Formula	Symmetry	Case	Method	Remark	Pairing energy (> 0 is attractive) for F<sub>O</sub><sup>1-</sup> + V<sub>Ge</sub><sup>2-</sup> -> (F<sub>O</sub>–V<sub>Ge</sub>)<sup>3-</sup> [eV]
α-quartz germanium dioxide	#152	germanium monovacancy neighboring fluorine substituting for oxygen	PBE0	F_O–v_Ge(-3) may not be converged; F_O–v_Ge can rearrange into a lower defect; v_Ge can rearrange into a lower defect	3.81